Simulation summary

SrNiSn2 (Cmcm) by DFT-r2SCAN → magnitude of the Ni quadrupole coupling constant 8.14 MHz, highest ν_NQR(Ni) 4.40 MHz
Zn₄CaGe₂ (P2/m) by DFT-r2SCAN → magnitude of the Ge quadrupole coupling constant 45.8 MHz, highest ν_NQR(Ge) 7.62 MHz
Rh₃NiNa₃S₈ (R-3m) by DFT-r2SCAN → magnitude of the Ni quadrupole coupling constant 3.32 MHz, highest ν_NQR(Ni) 1.66 MHz, EFG Vzz (Rh) 3.32 ×10²¹ V/m², Rh quadrupolar asymmetry parameter ηQ 0.81
Ag₃Sc₂Ca (P4/mmm) by DFT-r2SCAN → magnitude of the Sc quadrupole coupling constant 3.33 MHz, highest ν_NQR(Sc) 0.713 MHz